Computed values

crystal & space group & system & theory & result \\
\hline
tetragonal KAlS$_2$ & P-4m2 & - & r2SCAN & wavenumber of the lowest-lying optical phonon at the Brillouin zone centre (negative if imaginary) 81.29 1/cm \\
rhombohedral CsK$_2$BiF$_6$ & R3 & under 3 GPa & r2SCAN & wavenumber of the lowest-lying optical phonon at the Brillouin zone centre (negative if imaginary) 68.25 1/cm; average high-frequency dielectric constant 2.303; long-wavelength index of refraction (isotropic average) 1.518; optical birefringence (extraordinary minus ordinary) -0.023 \\
trigonal Be$_6$S$_5$O & P31m & (0001) plane strained biaxially by -0.8% & PBEsol & wavenumber of the lowest-lying optical phonon at the Brillouin zone centre (negative if imaginary) 170.6 1/cm; average high-frequency dielectric constant 5.373; long-wavelength index of refraction (isotropic average) 2.318; optical birefringence (extraordinary minus ordinary) 0.026 \\
monoclinic MgHfSiO$_5$ & Cc & under 12 GPa & PBEsol & wavenumber of the lowest-lying optical phonon at the Brillouin zone centre (negative if imaginary) -27.40 1/cm; average high-frequency dielectric constant 3.521; long-wavelength index of refraction (isotropic average) 1.876 \\
cubic TiNi$_3$ & Pm-3m & same cell size and shape as TiRh$_3$ & PET-OMat-S (machine-learned potential) & wavenumber of the lowest-lying optical phonon at the Brillouin zone centre (negative if imaginary) 117.2 1/cm \\
B5P3Sb2 & R3m & +2% biaxial strain in the (0001) plane & SevenNet-0+D3(BJ) (machine-learned potential) & wavenumber of the lowest-lying optical phonon at the Brillouin zone centre (negative if imaginary) 62.43 1/cm \\
cubic EuMgZnAl & F-43m & under 1.5 GPa & MACE-MPA-0 (machine-learned potential) & wavenumber of the lowest-lying optical phonon at the Brillouin zone centre (negative if imaginary) 116.3 1/cm \\
hexagonal AgCuGa$_2$O$_4$ & P-6m2 & under 3 GPa & r2SCAN & wavenumber of the lowest-lying optical phonon at the Brillouin zone centre (negative if imaginary) 41.63 1/cm \\
chalcopyrite CuInS2 & I-42d & - & HSE06 & wavenumber of the lowest-lying optical phonon at the Brillouin zone centre (negative if imaginary) 71.25 1/cm \\
trigonal Ta$_2$V$_2$CN & P-3m1 & - & HSE06 & wavenumber of the lowest-lying optical phonon at the Brillouin zone centre (negative if imaginary) 82.64 1/cm \\
Ca4SbTe2Cl & I4/mmm & - & PBEsol & wavenumber of the lowest-lying optical phonon at the Brillouin zone centre (negative if imaginary) 34.17 1/cm \\
cubic Ba$_2$ZnPb & Fm-3m & - & SevenNet-0 (machine-learned potential) & wavenumber of the lowest-lying optical phonon at the Brillouin zone centre (negative if imaginary) 32.55 1/cm \\